Task: estimate the r2SCAN result for Sb2GeO5 in Cmc2_1, #36.
Answer: unit cell volume (32 atoms) 459.3 Å³

Task: estimate the r²SCAN+D3(BJ) result for CdSrMgMoO6 in F-43m, #216.
Answer: unit cell volume (Z = 4) 473.2 Å³

Q: What does r²SCAN+rVV10 give for La2PdAs (lanthanum palladium arsenide) in Cmcm, #63?
A: The unit cell volume (16 atoms) is 442.6 Å³.

Task: estimate the PET-OMAD-S (machine-learned potential) result for Au2In2SnSb in R3m.
Answer: unit cell volume (hexagonal axes) 438.0 Å³ and number of formula units Z 3

Task: estimate the MS2 result for C15 LuIr2.
Answer: unit cell volume (24 atoms) 409.2 Å³

Q: What does HSE06 give for Na2ZnSnTe4 (sodium zinc tin telluride) in I-4, #82?
A: The unit cell volume (16 atoms) is 581.3 Å³.

Q: What does r2SCAN give for FeCo3 intermetallic in P4/nmm, #129?
A: The unit cell volume (Z = 2) is 89.44 Å³ and the volume per atom is 11.18 Å³.

Task: estimate the r2SCAN result for Ba2Ga5Sn3 intermetallic in C2/c, #15.
Answer: unit cell volume 1045 Å³ and number of formula units Z 4

Q: What does r²SCANh give for Ba2(SeO3)(SeO4) in P2_1/c, #14?
A: The unit cell volume (44 atoms) is 741.8 Å³ and the volume per atom is 16.86 Å³.

Q: What does PET-OMat-S (machine-learned potential) give for AcZn2PAsN3 in Cm, #8?
A: The unit cell volume is 252.9 Å³, the number of atoms in the cell is 16 and the volume per atom is 15.81 Å³.

Task: estimate the PBEsol result for TaPd2 in Cmcm.
Answer: unit cell volume (Z = 4) 186.1 Å³

Task: estimate the r2SCAN result for LiAgSb2O4 in Pm, #6.
Answer: unit cell volume 125.8 Å³ and number of atoms in the cell 8

Task: estimate the PET-OMat-S (machine-learned potential) result for calcium metagermanate (CaGeO3) in R-3c, #167.
Answer: unit cell volume (hexagonal axes, 30 atoms) 447.0 Å³

Task: estimate the PET-OMAD-S (machine-learned potential) result for cesium monoantimonide (CsSb) in P2_1/c, #14.
Answer: unit cell volume 725.5 Å³ and number of formula units Z 8

Task: estimate the MACE-MPA-0 (machine-learned potential) result for Bi2Se2ICl in Pmn2_1, #31.
Answer: unit cell volume (12 atoms) 434.7 Å³

Q: What does PBE give for strontium magnesium niobate (Sr3MgNb2O9) in P-3m1, #164?
A: The unit cell volume (Z = 1) is 197.4 Å³.